Calculated properties

formula  system  theory  remark  result
fcc Cu  -2.25% biaxial (001) strain at constant perpendicular cell length  DFT (PBEsol)  doubtful  strain energy per atom 13.86 meV per atom
LaYGeI₂  nanosheet, under an in-plane biaxial strain of -0.75%  MACE-MPA-0 (machine-learned potential)  -  strain energy per atom 0.863 meV per atom; mean in-plane stress (σ_xx + σ_yy)/2 (negative in compression) -0.556 N/m